First-principles data

We ran r2SCAN meta-GGA on Sr4PdPt (P4/mmm) and found that its plasma frequency is 1.69 eV, its rms Fermi velocity is 5.05 ×10⁵ m/s, its resistivity times mean free path is 89.7 ×10⁻¹⁶ Ω m², its lowest plasma frequency is 1.64 eV, its highest plasma frequency is 1.72 eV and its resistivity times mean free path along best axis is 87.9 ×10⁻¹⁶ Ω m². We ran r2SCAN+rVV10 on Bi2O2Se (103) with a GeSb2Te4 (0001) overlayer and found that its work of separation is 0.384 J/m², its shortest distance across is 3.19 Å and its interface dipole is -0.00583 eV. When Sc6PN2S3 (C2/m) is calculated with r2SCAN meta-GGA, the states at the Fermi level per eV per atom of its element (Sc 3d) is 0.49, the states at the Fermi level per eV per atom of its element (P 3p) is 0.069, the states at the Fermi level per eV per atom of its element (N 2p) is 0.035 and the states at the Fermi level per eV per atom of its element (S 3p) is 0.055. We ran r2SCAN meta-GGA on delafossite YCuO2 (R-3m) and found that its highest mode slope is 6.1 cm-1/GPa, its highest mode Gruneisen parameter is 1.12, its least Gruneisen parameter of modes from 50 cm-1 is 0.0 and its bulk modulus is 124 GPa.